DFT results

ilmenite NaBiO3 by HSE06 → calculated VBM–CBM gap 2.75 eV; vs lab value: band gap 2.6 eV
UPt2Si2 (space group I4/mmm) by HSE06 → calculated VBM–CBM gap 0.00 eV; vs lab value: UPt2Si2 (CaBe2Ge2 type, P4/nmm): band gap 0 eV (a metal, no gap)
tetragonal ZrTiPd2Si2 (space group P-4m2), P-4m2 site ordering, fraction of unlike pairs = 33% by N12-SX → calculated VBM–CBM gap 0.00 eV
AsTeAt (space group P3m1) by r²SCAN+rVV10 → calculated VBM–CBM gap 0.97 eV
monoclinic GeIBr2 (space group C2/m) by HSE06+D3 → calculated VBM–CBM gap 3.25 eV
FeO (space group C2/c) by r²SCAN+U → calculated VBM–CBM gap 1.79 eV
Sr(NO3)2 (space group Pa-3), on the r2SCAN structure by G₀W₀@r²SCAN → calculated VBM–CBM gap 8.05 eV
Cd2Zn3S2Te3 (space group R3m) by HSE06 → calculated VBM–CBM gap 0.95 eV